- FeV2S6 (No. 12): r2SCAN+D3(BJ) shortest distance from V to its first shell of neighbours 2.177 Å, longest distance from V to its first shell of neighbours 2.482 Å